Calculated properties

[r2SCAN] tetragonal ordered Mg0.5Zn0.5Ag [P4/mmm]: plasma frequency ω_p = 8.72 eV, √⟨v_F²⟩ = 13.8 ×10⁵ m/s, figure of merit ρ_0λ = 9.14 ×10⁻¹⁶ Ω m², ħω_p,min = 8.71 eV, maximum plasma frequency = 8.73 eV, product of bulk resistivity and mean free path (ρ_0λ) along the optimal axis = 9.04 ×10⁻¹⁶ Ω m²
[r²SCAN+rVV10] Sr6Ge2NS [P21/c]: plasma frequency ω_p = 1.08 eV, √⟨v_F²⟩ = 1.55 ×10⁵ m/s, figure of merit ρ_0λ = 69.9 ×10⁻¹⁶ Ω m², ħω_p,min = 0.68 eV, maximum plasma frequency = 1.28 eV, product of bulk resistivity and mean free path (ρ_0λ) along the optimal axis = 50.6 ×10⁻¹⁶ Ω m²
[r2SCAN] Ti2CuAu [P4mm]: plasma frequency ω_p = 3.94 eV, √⟨v_F²⟩ = 4.24 ×10⁵ m/s, figure of merit ρ_0λ = 13.9 ×10⁻¹⁶ Ω m², ħω_p,min = 3.10 eV, maximum plasma frequency = 4.29 eV, product of bulk resistivity and mean free path (ρ_0λ) along the optimal axis = 11.5 ×10⁻¹⁶ Ω m²
[r2SCAN] orthorhombic Ba4Ga3Ir [Pmm2]: plasma frequency ω_p = 2.02 eV, √⟨v_F²⟩ = 2.54 ×10⁵ m/s, figure of merit ρ_0λ = 34.3 ×10⁻¹⁶ Ω m², ħω_p,min = 1.32 eV, maximum plasma frequency = 2.57 eV, product of bulk resistivity and mean free path (ρ_0λ) along the optimal axis = 24.8 ×10⁻¹⁶ Ω m²
[r2SCAN] orthorhombic GeMgRu [Pnma]: plasma frequency ω_p = 2.79 eV, √⟨v_F²⟩ = 3.51 ×10⁵ m/s, figure of merit ρ_0λ = 23.6 ×10⁻¹⁶ Ω m², ħω_p,min = 2.59 eV, maximum plasma frequency = 2.94 eV, product of bulk resistivity and mean free path (ρ_0λ) along the optimal axis = 20.0 ×10⁻¹⁶ Ω m²
[r2SCAN] TaCoRuIr [Pmmm]: plasma frequency ω_p = 4.59 eV, √⟨v_F²⟩ = 4.22 ×10⁵ m/s, figure of merit ρ_0λ = 10.5 ×10⁻¹⁶ Ω m², ħω_p,min = 3.33 eV, maximum plasma frequency = 5.37 eV, product of bulk resistivity and mean free path (ρ_0λ) along the optimal axis = 7.68 ×10⁻¹⁶ Ω m²
[r2SCAN] tetragonal MgMoPd6 [P4/mmm]: plasma frequency ω_p = 2.94 eV, √⟨v_F²⟩ = 3.92 ×10⁵ m/s, figure of merit ρ_0λ = 24.0 ×10⁻¹⁶ Ω m², ħω_p,min = 1.01 eV, maximum plasma frequency = 3.53 eV, product of bulk resistivity and mean free path (ρ_0λ) along the optimal axis = 16.6 ×10⁻¹⁶ Ω m²
[r²SCAN+rVV10] tetragonal BaCoPZn [P4/nmm]: plasma frequency ω_p = 4.55 eV, √⟨v_F²⟩ = 6.02 ×10⁵ m/s, figure of merit ρ_0λ = 16.2 ×10⁻¹⁶ Ω m², ħω_p,min = 1.99 eV, maximum plasma frequency = 5.40 eV, product of bulk resistivity and mean free path (ρ_0λ) along the optimal axis = 12.0 ×10⁻¹⁶ Ω m²
[r2SCAN] hexagonal AuScZn4 [P6/mmm]: plasma frequency ω_p = 4.82 eV, √⟨v_F²⟩ = 7.77 ×10⁵ m/s, figure of merit ρ_0λ = 18.4 ×10⁻¹⁶ Ω m², ħω_p,min = 4.38 eV, maximum plasma frequency = 5.59 eV, product of bulk resistivity and mean free path (ρ_0λ) along the optimal axis = 14.7 ×10⁻¹⁶ Ω m²
[r2SCAN] monoclinic Mg3P4Ru5 [Pm]: plasma frequency ω_p = 2.33 eV, √⟨v_F²⟩ = 2.52 ×10⁵ m/s, figure of merit ρ_0λ = 24.3 ×10⁻¹⁶ Ω m², ħω_p,min = 1.80 eV, maximum plasma frequency = 2.70 eV, product of bulk resistivity and mean free path (ρ_0λ) along the optimal axis = 18.9 ×10⁻¹⁶ Ω m²
[r2SCAN] tetragonal Al2Sc5Sn [I4/mcm]: plasma frequency ω_p = 1.82 eV, √⟨v_F²⟩ = 2.11 ×10⁵ m/s, figure of merit ρ_0λ = 34.3 ×10⁻¹⁶ Ω m², ħω_p,min = 1.67 eV, maximum plasma frequency = 1.89 eV, product of bulk resistivity and mean free path (ρ_0λ) along the optimal axis = 30.7 ×10⁻¹⁶ Ω m²
[r2SCAN] tetragonal IrPdY2 [P4/mmm]: plasma frequency ω_p = 5.34 eV, √⟨v_F²⟩ = 7.32 ×10⁵ m/s, figure of merit ρ_0λ = 13.1 ×10⁻¹⁶ Ω m², ħω_p,min = 4.63 eV, maximum plasma frequency = 5.66 eV, product of bulk resistivity and mean free path (ρ_0λ) along the optimal axis = 11.8 ×10⁻¹⁶ Ω m²
[r2SCAN] monoclinic Na3Pu2S6Zr [C2/m]: plasma frequency ω_p = 0.71 eV, √⟨v_F²⟩ = 1.19 ×10⁵ m/s, figure of merit ρ_0λ = 133 ×10⁻¹⁶ Ω m², ħω_p,min = 0.42 eV, maximum plasma frequency = 0.88 eV, product of bulk resistivity and mean free path (ρ_0λ) along the optimal axis = 81.3 ×10⁻¹⁶ Ω m²
[r2SCAN] orthorhombic Al2Ga5Zn4 [Immm]: plasma frequency ω_p = 7.26 eV, √⟨v_F²⟩ = 10.7 ×10⁵ m/s, figure of merit ρ_0λ = 10.8 ×10⁻¹⁶ Ω m², ħω_p,min = 5.59 eV, maximum plasma frequency = 9.35 eV, product of bulk resistivity and mean free path (ρ_0λ) along the optimal axis = 7.27 ×10⁻¹⁶ Ω m²
[r2SCAN] rhombohedral AgIn2Sr [R3m]: plasma frequency ω_p = 4.77 eV, √⟨v_F²⟩ = 8.47 ×10⁵ m/s, figure of merit ρ_0λ = 19.2 ×10⁻¹⁶ Ω m², ħω_p,min = 3.89 eV, maximum plasma frequency = 5.16 eV, product of bulk resistivity and mean free path (ρ_0λ) along the optimal axis = 17.5 ×10⁻¹⁶ Ω m²
[r²SCAN+U] monoclinic BaO56P4W16 [C2/m]: plasma frequency ω_p = 2.39 eV, √⟨v_F²⟩ = 5.20 ×10⁵ m/s, figure of merit ρ_0λ = 48.4 ×10⁻¹⁶ Ω m², ħω_p,min = 0.19 eV, maximum plasma frequency = 3.07 eV, product of bulk resistivity and mean free path (ρ_0λ) along the optimal axis = 29.2 ×10⁻¹⁶ Ω m²
[r2SCAN] monoclinic Co2La2Y3 [C2/m]: plasma frequency ω_p = 2.58 eV, √⟨v_F²⟩ = 2.93 ×10⁵ m/s, figure of merit ρ_0λ = 23.1 ×10⁻¹⁶ Ω m², ħω_p,min = 2.22 eV, maximum plasma frequency = 2.98 eV, product of bulk resistivity and mean free path (ρ_0λ) along the optimal axis = 18.1 ×10⁻¹⁶ Ω m²
[r2SCAN] tetragonal ScZn5Zr2 [I4/mmm]: plasma frequency ω_p = 3.27 eV, √⟨v_F²⟩ = 3.88 ×10⁵ m/s, figure of merit ρ_0λ = 19.3 ×10⁻¹⁶ Ω m², ħω_p,min = 2.51 eV, maximum plasma frequency = 3.60 eV, product of bulk resistivity and mean free path (ρ_0λ) along the optimal axis = 16.7 ×10⁻¹⁶ Ω m²
[r2SCAN] orthorhombic Mo6NbTi [Amm2]: plasma frequency ω_p = 6.57 eV, √⟨v_F²⟩ = 7.04 ×10⁵ m/s, figure of merit ρ_0λ = 8.58 ×10⁻¹⁶ Ω m², ħω_p,min = 6.18 eV, maximum plasma frequency = 7.11 eV, product of bulk resistivity and mean free path (ρ_0λ) along the optimal axis = 7.64 ×10⁻¹⁶ Ω m²
[r2SCAN] YMn8Fe4 [Cm]: plasma frequency ω_p = 1.66 eV, √⟨v_F²⟩ = 1.43 ×10⁵ m/s, figure of merit ρ_0λ = 27.5 ×10⁻¹⁶ Ω m², ħω_p,min = 1.30 eV, maximum plasma frequency = 2.07 eV, product of bulk resistivity and mean free path (ρ_0λ) along the optimal axis = 18.7 ×10⁻¹⁶ Ω m²
[r2SCAN] orthorhombic IrPtW2 [Pmm2]: plasma frequency ω_p = 5.47 eV, √⟨v_F²⟩ = 6.21 ×10⁵ m/s, figure of merit ρ_0λ = 10.5 ×10⁻¹⁶ Ω m², ħω_p,min = 4.03 eV, maximum plasma frequency = 6.48 eV, product of bulk resistivity and mean free path (ρ_0λ) along the optimal axis = 7.91 ×10⁻¹⁶ Ω m²
[r2SCAN] orthorhombic MnRuSi [Pnma]: plasma frequency ω_p = 2.50 eV, √⟨v_F²⟩ = 2.77 ×10⁵ m/s, figure of merit ρ_0λ = 23.8 ×10⁻¹⁶ Ω m², ħω_p,min = 1.67 eV, maximum plasma frequency = 2.93 eV, product of bulk resistivity and mean free path (ρ_0λ) along the optimal axis = 18.5 ×10⁻¹⁶ Ω m²
[r2SCAN] tetragonal BiGa4Mg5 [P4/mmm]: plasma frequency ω_p = 8.70 eV, √⟨v_F²⟩ = 13.2 ×10⁵ m/s, figure of merit ρ_0λ = 8.98 ×10⁻¹⁶ Ω m², ħω_p,min = 6.89 eV, maximum plasma frequency = 9.48 eV, product of bulk resistivity and mean free path (ρ_0λ) along the optimal axis = 7.82 ×10⁻¹⁶ Ω m²
[r2SCAN] tetragonal NiPd2Pt9 [P4/mmm]: plasma frequency ω_p = 5.98 eV, √⟨v_F²⟩ = 3.92 ×10⁵ m/s, ħω_p,min = 5.49 eV, maximum plasma frequency = 6.21 eV